| formula | symmetry | theory | remark | ΔE_mix vs. Fm-3m GaTe and Fm-3m AlTe [meV/atom] |
|---|---|---|---|---|
| AlGa3Te4 | #221 | GGA-PBEsol | doubtful | -5.927 |